Simulation summary

Ti2SiN in P63/mmc, compare: mixture by PBEsol against the same mixture relaxed again => PBEsol energy relative to the mixture of competing phases 16 meV per atom